{"compound": "CNbTa3 (110)", "space_group": "#12", "system": "6.3 Å thick layer", "method": "HSE06", "remark": "doubtful: it includes the strain energy of another functional's geometry", "surface energy [J/m2]": 3.37}
{"compound": "Nb3Mn3ZnSi2", "space_group": "Pnma", "system": "(001) surface", "method": "r2SCAN", "surface energy [J/m2]": 2.26}